DFT results

FeNiSi (Pnma) by r²SCAN → Fe 3d partial density of states at the Fermi level per eV per Fe atom 0.49, Ni 3d partial density of states at the Fermi level per eV per Ni atom 0.29, Si 3p partial density of states at the Fermi level per eV per Si atom 0.13
Ti8Zn2C3N3 (P-3m1) by r²SCAN → average volume per atom 11.6 Å^3/atom
AgAl3Au2Ti3(312) (Cmcm) by r²SCAN → surface energy γ 1.13 J m-2
Co3Ir (P63/mmc) by r²SCAN (remark: metallic, and in good metals electrons carry most of the heat) → ratio of bulk to shear moduli (K/G) 2.84, speed of sound (longitudinal) 5.28 km s⁻¹, S-wave velocity VS 2.59 km s⁻¹, Debye sound velocity vD 2.90 km s⁻¹, Debye temperature (ΘD) 380 K, theoretical minimum κL 1.1 W/mK
BaZrO3/BiYO3 on LaInO3(001) by a dielectric-dependent hybrid + SOC → VBM of BaZrO3 relative to BiYO3 -1.40 eV, calculated band gap Eg of BaZrO3 5.27 eV, calculated band gap Eg of BiYO3 3.60 eV
sodium yttrium orthosilicate (Pnma) by r²SCAN → C11 178 GPa, C12 72.8 GPa, C13 73.2 GPa, C22 171 GPa, C23 62.3 GPa, C33 172 GPa
CaSn2Se3 (P-3m1) by mBJ → effective mass of electrons 0.24 m_0
AlLu2NbO7 (Cm) by r²SCAN → average volume per atom 14.2 Å^3/atom
Ba2CaSi4B2O14 (I-42m) by r²SCAN → Δa/a0 in percent at a ΔV/V0 of 1% 0.28, Δc/c (%) per 1% ΔV/V 0.44
La2Pd9Y (P4/mmm) by r²SCAN → bandwidth of hyperbolic dispersion 0.00 eV, average interband ε₂ between 800 and 2500 nm 1.6
Ba3Lu4O9 (R3), O 1s core level by HSE → binding energy below the valence band edge 526.11 eV
CeCl6HgK (P-31c) by r2SCAN+rVV10 → principal EFG component Vzz at the K site 0.094 ×10²¹ V/m², EFG asymmetry parameter η at the K site 0.00, K quadrupolar coupling magnitude 0.137 MHz, highest ν_NQR(K) 0.069 MHz, principal EFG component Vzz at the Cl site 6.94 ×10²¹ V/m², EFG asymmetry parameter η at the Cl site 0.67
amorphous Ga0.7Sc0.3O1.29N0.14 on Si by dielectric-dependent PBE0 (remark: a learned potential made the glass; this method failed its lab check) → calculated Eg (insulator) 4.723 eV
CGeTiV (P63mc) by r²SCAN → Ti 3d orbital occupancy per atom 2.9, EF-referenced center of mass of the occupied Ti 3d partial DOS -2.80 eV, V 3d orbital occupancy per atom 3.9, EF-referenced center of mass of the occupied V 3d partial DOS -2.62 eV, Ge 4s orbital occupancy per atom 1.5, EF-referenced center of mass of the occupied Ge 4s partial DOS -8.96 eV
BaCu7K3S6 (C2/m) by r²SCAN → effective mass of electrons 0.44 m_0
Cr3Si-type Nb3Si(100), terminated by a half-occupied layer of Nb, with Nb2Si beneath by r²SCAN → work function φ 3.72 eV
delta-caesium lead iodide (Pnma) by r2SCAN+rVV10 → ⟨V_Bader⟩(Cs) 39.6 Å^3, ⟨V_Bader⟩(Pb) 27.2 Å^3, ⟨V_Bader⟩(I) 51.8 Å^3
Nb6Ta2Zr (C2/m) by r²SCAN → Drude plasma energy ħΩ_p 5.17 eV, Fermi velocity vF (rms) 3.73 ×10⁵ m/s, ρ0 × λ 7.64 ×10⁻¹⁶ Ω m², minimum plasma frequency 5.10 eV, maximum plasma frequency 5.31 eV, figure of merit ρλ along the optimal transport axis 7.36 ×10⁻¹⁶ Ω m²
NS2SeY4 (P2/m) by r²SCAN → electronic DOS at the Fermi energy 0.36 per eV per atom
BaCuScTe3 (Cmcm), n-type carriers by HSE06 + SOC → absolute Seebeck coefficient S(T = 900 K) at doping level N = 1e+18 cm⁻³ -172 μV/K, absolute Seebeck coefficient S(T = 900 K) at doping level N = 1e+19 cm⁻³ -358 μV/K, absolute Seebeck coefficient S(T = 900 K) at doping level N = 1e+20 cm⁻³ -185 μV/K, absolute Seebeck coefficient S(T = 900 K) at doping level N = 1e+21 cm⁻³ -64 μV/K
Cu2La3Ni7 (R-3m) by r²SCAN → imaginary part of the dielectric constant due to interband transitions at 0.5 eV 65, imaginary part of the dielectric constant due to interband transitions at 0.75 eV 46, imaginary part of the dielectric constant due to interband transitions at 1 eV 47, imaginary part of the dielectric constant due to interband transitions at 1.25 eV 42, imaginary part of the dielectric constant due to interband transitions at 1.5 eV 33, imaginary part of the dielectric constant due to interband transitions at 2 eV 23
Ag6Br12Th (R-3) by r2SCAN+rVV10 → Ag 4d orbital occupancy per atom 9.8, EF-referenced center of mass of the occupied Ag 4d partial DOS -2.96 eV, Th 6d orbital occupancy per atom 2.1, Th 5f orbital occupancy per atom 0.6, EF-referenced center of mass of the occupied Th 5f partial DOS -2.00 eV, Br 4p orbital occupancy per atom 5.4
CaSe6Sr5 (C2/m), n-type carriers by r2SCAN + SOC → max. power factor/τ (T = 300 K) 10 ×10¹⁰ W/(m K² s), max. power factor/τ (T = 600 K) 28 ×10¹⁰ W/(m K² s), max. power factor/τ (T = 900 K) 48 ×10¹⁰ W/(m K² s)
N4W2Zr (Pnnm) by HSE → calculated band gap 0.00 eV